Calculated properties

Formula & Symmetry & Theory & Result \\
\hline
LaYO3 & P3m1 & r²SCAN & volume of the unit cell (Z = 3) 224.6 Å³ \\
monoclinic KRbTeSe$_2$ & Cm & r²SCAN & volume of the unit cell (10 atoms) 338.8 Å³; volume per atom 33.88 Å³ \\